Calculated properties

[HSE] CsCu3Zn2V2O10Cl (space group C2, monoclinic): calculated least direct gap = 3.37 eV
[r²SCAN] K2ThRe2N6 (space group C2/m, monoclinic): electrons per atom (filled shells, K 3p) = 6.0, band centre from the valence band top (filled shells, K 3p) = -12.88 eV, electrons per atom (filled shells, Th 6d) = 1.5, band centre from the valence band top (filled shells, Th 6d) = -2.95 eV, electrons per atom (filled shells, Th 5f) = 0.6, band centre from the valence band top (filled shells, Th 5f) = -1.69 eV
[r²SCAN] HfO2 (space group P-3m1, trigonal): density = 8.00 g/cm³, energy above competing phases = 293 meV/atom, cohesive energy = 7.52 eV/atom; vs measured: HfO2 (monoclinic, P21/c): cohesive energy = 7.6959 eV per atom (0 K); HfO2 (phase not stated): density = 10.1 g/cm³
[r2SCAN+rVV10] CuAu2GeTe4 (space group I-4): reflectance (450 nm) = 35 %, reflectance (550 nm) = 28 %, reflectance (633 nm) = 26 %, reflectance (650 nm) = 27 %
[rev-vdW-DF2] Mg2IrAl3 (space group R-3m), neutral Mg-on-Al antisite, 24-atom cell, from the pure elements (remark: doubtful: it includes the strain energy of another functional's geometry): defect formation energy = 0.6 eV
[r²SCAN] Sr2Pt4Zn3Sb (space group P-4m2, tetragonal): states at the Fermi level per eV per atom of its element (Sr 4d) = 0.29, states at the Fermi level per eV per atom of its element (Pt 5d) = 0.20, states at the Fermi level per eV per atom of its element (Zn 3d) = 0.008, states at the Fermi level per eV per atom of its element (Sb 5s) = 0.029, states at the Fermi level per eV per atom of its element (Sb 5p) = 0.65
[HSE] Ba3SrOs2O9 (space group P-3m1): calculated band gap = 2.4 eV
[r²SCAN] InGeO3 (space group P-31m, trigonal), calculated at 300 K: frequency below which heat is carried in 100 nm grains (50%) = 79 cm-1, frequency below which heat is carried in 100 nm grains (90%) = 193 cm-1
[r²SCAN] Li6Ho(BO3)3 (space group P21/c, monoclinic): mean Bader basin volume (Li) = 3.0 Å³, mean Bader basin volume (Ho) = 12.6 Å³, mean Bader basin volume (B) = 1.7 Å³, mean Bader basin volume (O) = 16.6 Å³
[r²SCAN] Hf4Ti3 (space group P63/m, hexagonal): states at the Fermi level = 0.85 per eV per atom
[r²SCAN] ThTi2O6 (space group C2/m, monoclinic): mean electron mass = 2.30 m_e
[r²SCAN] C15 ScNi2: vibrational free energy (50 K) = 35 meV/atom, vibrational free energy (100 K) = 33 meV/atom, vibrational free energy (200 K) = 17 meV/atom, vibrational free energy (298 K) = -8 meV/atom, vibrational free energy (600 K) = -130 meV/atom, vibrational free energy (1000 K) = -350 meV/atom